Compound & Space group & System & Theory & Result \\
\hline
Co5Zn2GeB2 & P4/mbm & - & DFT-r2SCAN & field gradient Vzz (Zn) 2.14 ×10²¹ V/m²; field gradient's asymmetry (Zn) 0.32; quadrupole coupling size (Zn) 6.32 MHz; highest NQR line (Zn) 1.86 MHz; field gradient Vzz (Ge) 7.56 ×10²¹ V/m²; field gradient's asymmetry (Ge) 0.00 \\
C13H12O2S2 & P21 & - & r2SCAN+rVV10 & hole mass (along a) 2.8 m_e; hole mass (along b) 9.7 m_e \\
Ti3Mo & Fm-3m, cubic & double counting: fixed, bands: r2scan, kelvin: 600 & r2SCAN+DMFT at 600 K with a fixed double counting & magnetic ions' share of the states at the poorer edge of the gap by DMFT, taken as 0 if there is no gap or a wide band sets it 0.00 % \\
Cs2NpO2Cl4 & C2/m, monoclinic & - & DFT-HSE06 & sizes of the largest moments within atomic spheres (Np) 0.81 μB \\